First-principles data

Pr4RuPt7 (No. 166) was studied in r2SCAN, where its Pt d-projected density of states at the Fermi level equals 0.39 per eV per Pt atom.